Calculated properties

When Sc2SBr2 in R-3m is calculated with r2SCAN+rVV10, the unit-cell volume (hexagonal axes, 15 atoms) is 339.8 Å³. When Ti2PtNiCu2Al2 in #115 is calculated with DFT (PBEsol), the volume of the unit cell (8 atoms) is 107.5 Å³ and the volume per atom is 13.44 Å³. We ran PET-MAD-S 1.6 (machine-learned potential) on Be3ZnS3Te in #160 and found that its unit cell volume (hexagonal axes, Z = 3) is 420.5 Å³. When LaAu2GaO4 in #12 is calculated with optPBE-vdW, the unit cell volume (Z = 2) is 259.2 Å³ and the volume per atom is 16.20 Å³. When TiSn3S6Se2 in #5 is calculated with PET-OMat-S (machine-learned potential), the conventional cell volume (Z = 2) is 583.4 Å³. We ran DFT (PBEsol) on Mg6CoNi2 in #3 and found that its cell volume is 299.1 Å³ and its number of formula units Z is 2. When RbAgSnBi2 in #62 is calculated with r2SCAN meta-GGA, the unit cell volume (20 atoms) is 744.6 Å³. We ran DFT (PBEsol) on Mg3ZnSi4As8 in #1 and found that its unit cell volume is 367.5 Å³ and its number of formula units Z is 1. We ran PET-OMat-S (machine-learned potential) on TaNb2N3 in #155 and found that its volume of the conventional unit cell (hexagonal axes) is 199.1 Å³, its number of atoms in the cell is 18 and its volume per atom is 11.06 Å³. When CuGa3As2Te2 in #115 is calculated with DFT (PBEsol), the unit cell volume (8 atoms) is 197.6 Å³. When YZrSn in #62 is calculated with r2SCAN meta-GGA, the unit-cell volume (12 atoms) is 316.7 Å³. We ran r2SCAN meta-GGA on LaYMgO4 in #62 and found that its conventional cell volume (28 atoms) is 434.0 Å³.